Calculated properties

Compound; Symmetry; System; Theory; Remark; Highest zone-center phonon frequency [cm⁻¹]
BaHfSe3; P-1; -; r2SCAN+rVV10; without LO-TO splitting; 236
CsRbTlInO4; P2/m; -; DFT-r2SCAN; without LO-TO splitting; 471
MoTaNbC3; P-3m1; -; PET-OMat-S (machine-learned potential); without LO-TO splitting; 655
Ta3W2Co; P4/mmm; -; DFT-r2SCAN; without LO-TO splitting; 222
RbLi2ScAs2; P-3m1; -; SG4; without LO-TO splitting; 463
Zn2Hg4STe5; P3m1; -; Stillinger-Weber (force field); without LO-TO splitting; 386
PtZn2Ga; P4/mmm; -; DFT-PBEsol; without LO-TO splitting; 233
Au3AgZn2; P4/mmm; on the lattice of Au3AgCu2; DFT-HSE06; without LO-TO splitting; 180
BaInTaO5; C2/c; -; DFT-r2SCAN; without LO-TO splitting; 868
ordered LiSe0.75S0.25; P3m1; -; MACE-MPA-0 (machine-learned potential); without LO-TO splitting; 312
ZrNb2Pt; P42/mmc; -; PET-OMat-S (machine-learned potential); without LO-TO splitting; 267
Ni2PdIn; P4/mmm; -; DFT-HSE06; "doubtful: it relaxed to a cell whose proportions differ from the given one's by over 8%; without LO-TO splitting"; 213